Q: What does rVV10 give for monoclinic Se8Sn3Zr (space group P2/m, monoclinic)?
A: The cell volume V (12 atoms) is 322.1 Å³.

Q: What does vdW-DF-cx give for hexagonal ZnZr2 (space group P63/mmc, hexagonal)?
A: The unit-cell volume (Z = 2) is 116.4 Å³ and the volume per atom is 19.39 Å³.

Q: What does r2SCAN meta-GGA give for tetragonal Ca2Cu6P5 (space group I4/mmm, tetragonal)?
A: The cell volume V (Z = 2) is 389.0 Å³.

Task: estimate the PET-OMat-S (machine-learned potential) result for orthorhombic CaMn2O5Sr (space group Pmmm, orthorhombic).
Answer: unit cell volume (Z = 1) 116.0 Å³ and volume per atom 12.88 Å³

Q: What does PET-OMat-S (machine-learned potential) give for trigonal Al3As2Ga3Sb4 (space group P3m1, trigonal)?
A: The volume of the conventional unit cell is 333.9 Å³, the number of atoms in the cell is 12 and the volume per atom is 27.82 Å³.

Task: estimate the TPSSh result for monoclinic O2Ti (space group C2/m, monoclinic).
Answer: unit cell volume 213.0 Å³ and number of atoms in the cell 18

Task: estimate the r2SCAN meta-GGA result for Fe5Pd3 (space group C2/m).
Answer: unit cell volume 425.9 Å³, number of formula units Z 4 and volume per atom 13.31 Å³

Q: What does rev-vdW-DF2 give for trigonal AsNPbV (space group P3m1, trigonal)?
A: The unit cell volume is 75.01 Å³ and the number of atoms in the cell is 4.

Q: What does PET-MAD-S 1.6+D3(BJ) (machine-learned potential) give for C26H12Se8 (space group P-1)?
A: The unit cell volume (92 atoms) is 1283 Å³.

Q: What does optPBE-vdW give for orthorhombic Hg4MgSe4Te (space group Imm2, orthorhombic)?
A: The cell volume V is 634.7 Å³ and the number of formula units Z is 2.

Q: What does B3LYP give for B2 RuSc?
A: The unit cell volume is 33.42 Å³ and the number of atoms in the cell is 2.

Task: estimate the r2SCAN meta-GGA result for tetragonal Au2Be (space group I4/mmm, tetragonal).
Answer: cell volume (6 atoms) 86.04 Å³

Q: What does PET-MAD-S 1.6 (machine-learned potential) give for trigonal AgCuIrRu (space group P3m1, trigonal)?
A: The cell volume (Z = 1) is 56.96 Å³ and the volume per atom is 14.24 Å³.

Task: estimate the DFT-LDA result for cubic AlF6Y (space group Fm-3m, cubic).
Answer: unit cell volume 482.5 Å³ and number of formula units Z 4

Task: estimate the r2SCAN meta-GGA result for rhombohedral Ir3Y (space group R-3m, rhombohedral).
Answer: unit-cell volume (hexagonal axes) 631.8 Å³, number of formula units Z 9 and volume per atom 17.55 Å³

Task: estimate the HSE06 hybrid DFT result for CoCu2 (space group P-3m1).
Answer: unit-cell volume (Z = 1) 35.90 Å³

Q: What does r2SCAN meta-GGA give for orthorhombic Rh5Si3 (space group Pbam, orthorhombic)?
A: The unit cell volume (Z = 2) is 211.4 Å³.

Task: estimate the r2SCAN meta-GGA result for tetragonal Ir5Ta4Zr (space group P4/mmm, tetragonal).
Answer: unit-cell volume (Z = 1) 161.6 Å³ and volume per atom 16.16 Å³

Q: What does DFT (PBEsol) give for Zr2N (space group P-3m1)?
A: The cell volume (3 atoms) is 47.89 Å³.

Q: What does r2SCAN+SOC give for Sr2Zn (space group I4/mmm)?
A: The unit cell volume is 223.8 Å³ and the number of formula units Z is 2.

Task: estimate the r2SCAN+U result for cubic F6Hg2Ni2O (space group Fd-3m, cubic).
Answer: unit-cell volume (Z = 8) 1113 Å³

Q: What does r2SCAN meta-GGA give for cubic FeIr (space group Pm-3m, cubic)?
A: The unit-cell volume is 26.74 Å³ and the number of atoms in the cell is 2.

Q: What does DFT (PBEsol) give for monoclinic Bi2Lu3O6Sb (space group C2/m, monoclinic)?
A: The unit cell volume (24 atoms) is 409.9 Å³.

Task: estimate the vdW-DF-C09 result for romarchite (OSn).
Answer: unit cell volume (Z = 2) 70.79 Å³

Q: What does DFT (PBE) give for CdP2Si chalcopyrite?
A: The conventional cell volume (16 atoms) is 346.7 Å³.

Q: What does SevenNet-l3i5 (machine-learned potential) give for tetragonal AuCo2Zr2 (space group P4/mbm, tetragonal)?
A: The unit cell volume is 165.7 Å³ and the number of formula units Z is 2.

Q: What does r2SCAN meta-GGA give for Co3Zn2Si (space group P-3m1)?
A: The cell volume is 65.76 Å³ and the number of formula units Z is 1.

Q: What does r2SCAN+rVV10 give for 2H-WTe2 (space group P63/mmc)?
A: The volume of the unit cell (6 atoms) is 154.1 Å³.

Task: estimate the r2SCAN meta-GGA result for monoclinic CsRbS4Sb2 (space group C2, monoclinic).
Answer: unit cell volume 565.4 Å³ and number of atoms in the cell 16

Task: estimate the PET-MAD-S 1.6 (machine-learned potential) result for tetragonal In2SSe (space group P4/mmm, tetragonal).
Answer: cell volume 95.50 Å³ and number of formula units Z 1

Q: What does PBE0 give for orthorhombic MgO5Si2 (space group Pbcn, orthorhombic)?
A: The cell volume is 354.9 Å³ and the number of formula units Z is 4.

Task: estimate the r2SCAN+rVV10 result for trigonal S4SnTi (space group P-3m1, trigonal).
Answer: unit cell volume (Z = 1) 127.5 Å³ and volume per atom 21.24 Å³